{"formula": "Ba₃Lu₂O₆", "sg": "I4/mmm", "case": "(001) face", "xc": "PBEsol", "surface ionization energy [eV]": 4.2}
{"formula": "delafossite CuGaO2", "sg": "R-3m", "case": "(01-12) surface, ending in O over CuGa, from the bulk band edges", "xc": "HSE06", "surface ionization energy [eV]": 5.8}
{"formula": "Sc2S3", "sg": "Immm", "case": "(011) surface", "xc": "r2SCAN", "surface ionization energy [eV]": 6.4}
{"formula": "In2Si2P3Br3", "case": "sheet", "xc": "N12-SX", "remark": "doubtful", "ionization energy [eV]": 6.2}
{"formula": "Sb₆O₇(SO₄)₂", "sg": "Ccc2", "case": "(100) face, O-terminated, with O, S, SbO, O, O, O, Sb, Sb and O beneath, from the bulk band edges", "xc": "HSE06", "surface ionization energy [eV]": 8.8}
{"formula": "NaHF₂", "sg": "Pnnm", "case": "(001) face, 10.3 Å thick", "xc": "SCAN+rVV10", "surface ionization energy [eV]": 8.6}
{"formula": "LiNi₅O₆", "sg": "C2/m", "case": "(131) face", "xc": "r2SCAN", "surface ionization energy [eV]": 4.8}
{"formula": "Y₃SbO₇", "sg": "Cmcm", "case": "(011) face, O-terminated, with 2 O beneath, from the bulk band edges", "xc": "HSE06", "surface ionization energy [eV]": 7.1}
{"formula": "Na₂FeAlO₄", "sg": "Pc", "case": "(010) face", "xc": "r²SCAN+U", "surface ionization energy [eV]": 4.8}
{"formula": "CuGaTeS", "sg": "Cc", "case": "(010) face, Ga-terminated, with TeS beneath, from the bulk band edges", "xc": "HSE06", "surface ionization energy [eV]": 5.5}
{"formula": "CsV₃O₆(SeO₃)₂", "sg": "P6₃", "case": "(101̄0) face, terminated by 2 O, with O beneath, from the bulk band edges", "xc": "r2SCAN", "surface ionization energy [eV]": 7.4}
{"formula": "Ba₃Ta₂VO₉", "sg": "P3̄m1", "case": "(011̄2) face, terminated by half a plane of O, with BaTaO beneath, from the bulk band edges", "xc": "r²SCAN+U", "surface ionization energy [eV]": 3.0}
{"formula": "Sr₂MnGe₂O₇", "sg": "P4̄2₁m", "case": "(110) face, terminated by half a plane of Mn, with 2 O beneath, from the bulk band edges", "xc": "r²SCAN+U", "surface ionization energy [eV]": 4.8}
{"formula": "K3BAs2", "sg": "C2/c", "case": "(001) surface, ending in K over As, from the bulk band edges", "xc": "HSE06", "surface ionization energy [eV]": 2.6}
{"formula": "HgCdSe₂", "sg": "Pmn2₁", "case": "(010) face, HgSe-terminated, with HgSe beneath, from the bulk band edges", "xc": "r²SCAN+rVV10", "surface ionization energy [eV]": 5.7}
{"formula": "Ba₂GdMoO₆", "sg": "C2/m", "case": "(001) face, O-terminated, with GdMoO₂ beneath, from the bulk band edges", "xc": "r²SCAN+U", "surface ionization energy [eV]": 4.1}